DFT results

Au₇Ni (space group I4/mmm) | HSE06 | E_f: 0.1 eV atom⁻¹
BaAu₂P₄(001) (Fddd) covered by Ti₂O₃(011̄2) (R3̄c) | r2SCAN+rVV10 | shortest interatomic distance across the interface: 2.39 Å
ZnNiFeGaO₅ (space group P3m1) | r2SCAN+U | calculated min. direct gap: 1.34 eV
Y2Ag2Te3Se (space group Cm) | r2SCAN and r2SCAN+rVV10 (remark: signs depend on the cell's orientation) | linear electrooptic coefficient r33 (ionic term): -1.25 pm/V | linear electrooptic coefficient r11 (ionic term): 0.74 pm/V | linear electrooptic coefficient r51 (ionic term): -0.72 pm/V | linear electrooptic coefficient r53 (ionic term): -0.32 pm/V | linear electrooptic coefficient r31 (ionic term): -0.24 pm/V | linear electrooptic coefficient r23 (ionic term): -0.50 pm/V
CaMn₄O₈ (space group C2/m) | r2SCAN+U | 3d orbital population per Mn atom (occupied states): 4.8 | occupied Mn 3d band centre relative to the VBM: -4.39 eV | 2p orbital population per O atom (occupied states): 5.0 | occupied O 2p band centre relative to the VBM: -3.73 eV
Si in place of Ge at the interface of Y3Ge5(0001) on Ge(111), 1.2×10¹⁴ per cm² | HSE06 (remark: an idealized interface; the same calculation in r2SCAN failed its lab check) | electron SBH: 0.11 eV | hole barrier height: 0.64 eV
BaCo6As2 (space group P4/mmm), +2.4% biaxial strain in the (001) plane | PBEsol | calculated Eg: 0.0 eV
CaPdAuGe (space group P4/nmm) | r2SCAN | Ca 3d PDOS at EF (states/eV/Ca atom): 0.37 | Pd 4d PDOS at EF (states/eV/Pd atom): 0.38 | Au 5d PDOS at EF (states/eV/Au atom): 0.056 | Ge 4s PDOS at EF (states/eV/Ge atom): 0.039 | Ge 4p PDOS at EF (states/eV/Ge atom): 0.60